DFT results

r2SCAN+rVV10 run on Tl2Sn3Cl8 in #12, Mössbauer signal from 119Sn nuclei finished: mean isomer shift against CaSnO3 or SnO2 = 4.15 mm/s